Computed values

formula, symmetry, case, theory, K_0 [GPa]
Ti₅Mo₃, Pmm2, -, r²SCAN+rVV10, 153
YFeIr, Imma, -, r2SCAN, 150
BiGaWO6, P312, -, PBEsol, 144
Fe4Pt5Ag, P4/mmm, -, r2SCAN, 201
Sr₃Bi₂Se₆, R3̄m, -, r²SCAN+rVV10, 39
olivine-type NaGdGeO₄, -, -, r2SCAN, 92
Al₇GaP₃As₄Sb, Pm, -, PET-OMat-S+D3(BJ) (machine-learned potential), 74
Cu2CdSiSTe3, Cm, -, SevenNet-0 (machine-learned potential), 46
Ba₄Ca₂SnGeTe₈, C2/m, -, MACE-MPA-0 (machine-learned potential), 36
Li3TaO4, I4/mmm, -, r2SCAN, 120
Si₇As₅, P2/m, -, r2SCAN, 34
VRh6Sb, P4/mmm, -, r2SCAN, 246
Ca₂La₂MgTi₃O₁₂, P1, -, r2SCAN, 159
PaSc, P4/mmm, -, r²SCAN+rVV10, 68
AgScZrS₄, Imma, -, r2SCAN, 75
paraelectric antimony sulfide iodide, -, -, SCAN, 18
AuAlGeSe₄, I4̄, -, r2SCAN, 41
Ba₂SH₂, P3̄m1, -, PET-OMAD-S (machine-learned potential), 36
Cs₂PdF₃Cl, Amm2, -, PET-MAD-S 1.6 (machine-learned potential), 19
Ca₂LaTaO₆, R3̄, -, MACE-MPA-0 (machine-learned potential), 124
MgHgSn₂As₃P, P1, -, MACE-MPA-0 (machine-learned potential), 50
LaNiRu₂Ga₄, R3̄m, -, r2SCAN, 123
MgZnS₂, P3m1, 1 + 1 superlattice, PBEsol, 67
CdHgTe₂, P4/mmm, -, r2SCAN, 54
Cr₃B₄, Immm, -, PBEsol, 319
ThCu4Al8, I4/mmm, -, r2SCAN, 115
Ba₂Pb₂CuFeO₆, Pnc2, -, r²SCAN+U, 75
Pt₂HfS₆, P3m1, -, r²SCAN+rVV10, 46
Sc₂Mg₆N, R3̄m, -, r2SCAN, 55
Ca2ThO3, P63/mmc, -, r2SCAN, 124
Ba₅Te₄S, Immm, -, r²SCAN+rVV10, 34
Ni2In-type calcium hydride, P6₃/mmc, -, r2SCAN, 50